Computed values

cubic CoNiCuSi [F-43m, no. 216], neutral antisite Ni on the Cu sublattice, 32-atom supercell, referenced to the pure elements | r²SCAN+rVV10 | E_form: -0.12 eV